DFT results

At the r2SCAN meta-GGA level, Ni3Cu3Zn (P63/m) shows an E_above_hull of 57 meV per atom, a cohesive energy of the solid of 3.89 eV per atom, a density of states at the Fermi level of 0.54 per eV per atom, a bare Sommerfeld coefficient of 8.96 mJ/(mol K²) and a crystal density of 9.16 g/cc.
At the r2SCAN meta-GGA level, PbYb2AlF9 (P-1) shows an E_above_hull of 48 meV per atom, a cohesive energy of the solid of 5.09 eV per atom, a density of states at the Fermi level of 0.99 per eV per atom, a bare Sommerfeld coefficient of 30.4 mJ/(mol K²), a crystal density of 6.75 g/cc and a spin-orbit-corrected formation energy per atom of -3.676 eV per atom.
According to r2SCAN meta-GGA, Nb5Mo4Ru (P4/mmm) has an E_above_hull of 18 meV per atom, a cohesive energy of the solid of 6.28 eV per atom, a density of states at the Fermi level of 0.48 per eV per atom, a bare Sommerfeld coefficient of 11.3 mJ/(mol K²) and a crystal density of 9.54 g/cc.
According to r2SCAN meta-GGA, Zr6C2N (P-31m) has an E_above_hull of 58 meV per atom, a cohesive energy of the solid of 6.93 eV per atom, a density of states at the Fermi level of 0.68 per eV per atom, a bare Sommerfeld coefficient of 14.49 mJ/(mol K²) and a crystal density of 6.33 g/cc.
According to r2SCAN+rVV10, K2NaSnAs2 (Ibam) has an E_above_hull of 83 meV per atom, a cohesive energy of the solid of 2.60 eV per atom, a density of states at the Fermi level of 0.26 per eV per atom, a bare Sommerfeld coefficient of 3.66 mJ/(mol K²), a crystal density of 3.44 g/cc and a spin-orbit-corrected formation energy per atom of -0.502 eV per atom.
According to r2SCAN+rVV10, CaIn2Sb (P4/mmm) has an E_above_hull of 91 meV per atom, a cohesive energy of the solid of 3.08 eV per atom, a density of states at the Fermi level of 0.40 per eV per atom, a bare Sommerfeld coefficient of 3.76 mJ/(mol K²), a crystal density of 6.15 g/cc and a spin-orbit-corrected formation energy per atom of -0.503 eV per atom.
According to r2SCAN meta-GGA, CrPd9Sn2 (P4/mmm) has an E_above_hull of 20 meV per atom, a cohesive energy of the solid of 4.28 eV per atom, a density of states at the Fermi level of 0.70 per eV per atom, a bare Sommerfeld coefficient of 19.8 mJ/(mol K²), a crystal density of 11.05 g/cc and a spin-orbit-corrected formation energy per atom of -0.363 eV per atom.
According to r2SCAN meta-GGA, Ce2UNpN6 (P21/c) has an E_above_hull of 10 meV per atom, a cohesive energy of the solid of 6.25 eV per atom, a density of states at the Fermi level of 0.26 per eV per atom, a bare Sommerfeld coefficient of 6.2 mJ/(mol K²), a crystal density of 9.49 g/cc and a spin-orbit-corrected formation energy per atom of -1.645 eV per atom.
At the r2SCAN+rVV10 level, rock-salt TmSb (remark: 4f levels left out) shows an E_above_hull of 0.0 meV per atom, a density of states at the Fermi level of 0.11 per eV per atom, a bare Sommerfeld coefficient of 0.52 mJ/(mol K²), a crystal density of 8.58 g/cc and a spin-orbit-corrected formation energy per atom of -1.324 eV per atom.
According to r2SCAN meta-GGA, Mn2AuC (P63/mmc) has an E_above_hull of 153 meV per atom, a cohesive energy of the solid of 4.48 eV per atom, a density of states at the Fermi level of 0.36 per eV per atom, a bare Sommerfeld coefficient of 3.36 mJ/(mol K²), a crystal density of 10.8 g/cc and a spin-orbit-corrected formation energy per atom of -0.114 eV per atom.
According to r2SCAN meta-GGA, Ca2Pt3AgSi4 (P-4m2) has an E_above_hull of 25 meV per atom, a cohesive energy of the solid of 5.10 eV per atom, a density of states at the Fermi level of 0.38 per eV per atom, a bare Sommerfeld coefficient of 9.0 mJ/(mol K²), a crystal density of 8.29 g/cc and a spin-orbit-corrected formation energy per atom of -0.824 eV per atom.
At the r2SCAN meta-GGA level, CsPdPb2 (Cmcm) shows an E_above_hull of 2 meV per atom, a cohesive energy of the solid of 2.95 eV per atom, a density of states at the Fermi level of 0.39 per eV per atom, a bare Sommerfeld coefficient of 3.72 mJ/(mol K²), a crystal density of 8.17 g/cc and a spin-orbit-corrected formation energy per atom of -0.355 eV per atom.
At the r2SCAN meta-GGA level, Y2RuSn2 (Ibam) shows an E_above_hull of 104 meV per atom, a cohesive energy of the solid of 4.82 eV per atom, a density of states at the Fermi level of 0.47 per eV per atom, a bare Sommerfeld coefficient of 5.55 mJ/(mol K²), a crystal density of 6.85 g/cc and a spin-orbit-corrected formation energy per atom of -0.612 eV per atom.
At the r2SCAN meta-GGA level, Ca2AgAl7 (P-4m2) shows an E_above_hull of 28 meV per atom, a cohesive energy of the solid of 3.47 eV per atom, a density of states at the Fermi level of 0.22 per eV per atom, a bare Sommerfeld coefficient of 5.2 mJ/(mol K²) and a crystal density of 3.02 g/cc.
At the r2SCAN meta-GGA level, NdCo3P2 (Pmmn) shows an E_above_hull of 28 meV per atom, a density of states at the Fermi level of 0.47 per eV per atom, a bare Sommerfeld coefficient of 6.72 mJ/(mol K²), a crystal density of 7.76 g/cc and a total magnetization excluding 4f moments of 1.26 μB per formula unit.
According to r2SCAN+U, Zn2CrO4 (Imma) has an E_above_hull of 64 meV per atom, a density of states at the Fermi level of 0.17 per eV per atom, a bare Sommerfeld coefficient of 2.80 mJ/(mol K²) and a crystal density of 5.63 g/cc.
According to r2SCAN meta-GGA, SrAuSn (P-6m2) has an E_above_hull of 21 meV per atom, a cohesive energy of the solid of 3.62 eV per atom, a density of states at the Fermi level of 0.30 per eV per atom, a bare Sommerfeld coefficient of 2.16 mJ/(mol K²), a crystal density of 8.19 g/cc and a spin-orbit-corrected formation energy per atom of -0.801 eV per atom.
According to r2SCAN meta-GGA, BaMg5Ga2 (Immm) has an E_above_hull of 0.0 meV per atom, a cohesive energy of the solid of 2.30 eV per atom, a density of states at the Fermi level of 0.40 per eV per atom, a bare Sommerfeld coefficient of 7.60 mJ/(mol K²) and a crystal density of 3.30 g/cc.
According to r2SCAN meta-GGA, cubic Zr2C has an E_above_hull of 0.0 meV per atom, a cohesive energy of the solid of 7.07 eV per atom, a density of states at the Fermi level of 0.29 per eV per atom, a bare Sommerfeld coefficient of 2.04 mJ/(mol K²) and a crystal density of 6.16 g/cc.
According to r2SCAN meta-GGA, Ir3Zn (C2/m) has an E_above_hull of 34 meV per atom, a cohesive energy of the solid of 5.80 eV per atom, a density of states at the Fermi level of 0.69 per eV per atom, a bare Sommerfeld coefficient of 6.48 mJ/(mol K²), a crystal density of 18.98 g/cc and a spin-orbit-corrected formation energy per atom of -0.087 eV per atom.
According to r2SCAN meta-GGA, HfTiMnFe (F-43m) has an E_above_hull of 101 meV per atom, a cohesive energy of the solid of 4.82 eV per atom, a density of states at the Fermi level of 0.93 per eV per atom, a bare Sommerfeld coefficient of 8.76 mJ/(mol K²), a crystal density of 8.90 g/cc and a spin-orbit-corrected formation energy per atom of -0.091 eV per atom.
According to r2SCAN meta-GGA, Y3Ru2In (P4/mmm) has an E_above_hull of 3 meV per atom, a cohesive energy of the solid of 5.01 eV per atom, a density of states at the Fermi level of 0.51 per eV per atom, a bare Sommerfeld coefficient of 7.20 mJ/(mol K²) and a crystal density of 7.37 g/cc.
According to r2SCAN meta-GGA, Ca2RhPd3Sn4 (P-4m2) has an E_above_hull of 33 meV per atom, a cohesive energy of the solid of 4.18 eV per atom, a density of states at the Fermi level of 0.50 per eV per atom, a bare Sommerfeld coefficient of 11.8 mJ/(mol K²), a crystal density of 7.41 g/cc and a spin-orbit-corrected formation energy per atom of -0.679 eV per atom.
According to r2SCAN meta-GGA, TbRhIn5 (P4/mmm) has an E_above_hull of 0.0 meV per atom, a density of states at the Fermi level of 0.29 per eV per atom, a bare Sommerfeld coefficient of 4.76 mJ/(mol K²) and a crystal density of 8.71 g/cc.